Formula & Space group & Method & Result \\
\hline
monoclinic Y$_{2}$AcIn$_{3}$Te$_{6}$ & C2/m, #12 & r2SCAN+rVV10 & band centre from the valence band top (filled shells, Ac 5f) -4.08 eV; electrons per atom (filled shells, Te 5s) 1.7; band centre from the valence band top (filled shells, Te 5s) -11.67 eV; electrons per atom (filled shells, Te 5p) 4.5; band centre from the valence band top (filled shells, Te 5p) -3.24 eV \\
RbTlCuCl4 & P21/m & r2SCAN+U+rVV10 & band centre from the valence band top (filled shells, Cu 3d) -3.45 eV; electrons per atom (filled shells, Cl 3p) 5.6; band centre from the valence band top (filled shells, Cl 3p) -1.66 eV \\
K2InGaBr4 & P2/m & r2SCAN+rVV10 & band centre from the valence band top (filled shells, Ga 4s) -3.25 eV; electrons per atom (filled shells, Ga 4p) 0.8; electrons per atom (filled shells, Br 4p) 5.5; band centre from the valence band top (filled shells, Br 4p) -2.18 eV \\
monoclinic Ba$_{2}$CaSnSe$_{4}$ & P2/m, #10 & r2SCAN+rVV10 & band centre from the valence band top (filled shells, Se 4p) -1.96 eV \\
monoclinic Cs$_{2}$NpBr$_{4}$Cl$_{2}$ & C2/m, #12 & r2SCAN+U & band centre from the valence band top (filled shells, Br 4p) -1.11 eV; electrons per atom (filled shells, Cl 3p) 5.4; band centre from the valence band top (filled shells, Cl 3p) -1.68 eV \\
CdAl2SeS3 & P1 & r2SCAN & band centre from the valence band top (filled shells, S 3p) -2.03 eV \\
C8H3BrS3 & P21/c & r2SCAN+rVV10 & band centre from the valence band top (filled shells, Br 4p) -3.33 eV \\
Tl4Er3ScS8 & R-3m & r2SCAN+rVV10 & band centre from the valence band top (filled shells, S 3p) -2.75 eV \\
rhombohedral PbPtCl$_{6}$ & R$\bar{3}$m, #166 & r2SCAN+rVV10 & band centre from the valence band top (filled shells, Cl 3p) -2.02 eV \\
rhombohedral NaTlBa$_{2}$Br$_{6}$ & R3, #146 & r2SCAN+rVV10 & band centre from the valence band top (filled shells, Br 4p) -1.47 eV \\
tetragonal Mn$_{3}$In$_{4}$Cl$_{10}$ & I4/mmm, #139 & r2SCAN+U+rVV10 & band centre from the valence band top (filled shells, Cl 3p) -2.62 eV \\
CoGaSe3 & Pnma & r2SCAN & band centre from the valence band top (filled shells, Se 4p) -2.87 eV \\
K2Yb2BiSb & P4mm & r2SCAN+rVV10 & band centre from the valence band top (filled shells, Bi 6s) -10.82 eV; electrons per atom (filled shells, Bi 6p) 4.1; band centre from the valence band top (filled shells, Bi 6p) -2.19 eV; electrons per atom (filled shells, Sb 5s) 1.5; band centre from the valence band top (filled shells, Sb 5s) -9.27 eV; electrons per atom (filled shells, Sb 5p) 4.1 \\
Bi2Te3 & R-3c & r2SCAN+rVV10 & band centre from the valence band top (filled shells, Te 5p) -2.08 eV \\
monoclinic NaCdSbS$_{3}$ & C2/c, #15 & r2SCAN & band centre from the valence band top (filled shells, S 3p) -2.21 eV \\
monoclinic Zn$_{2}$Sn$_{2}$Sb$_{3}$As & C2, #5 & r2SCAN+rVV10 & band centre from the valence band top (filled shells, Sb 5s) -9.53 eV; electrons per atom (filled shells, Sb 5p) 3.8; band centre from the valence band top (filled shells, Sb 5p) -2.79 eV; electrons per atom (filled shells, As 4s) 1.7; band centre from the valence band top (filled shells, As 4s) -11.34 eV; electrons per atom (filled shells, As 4p) 4.0 \\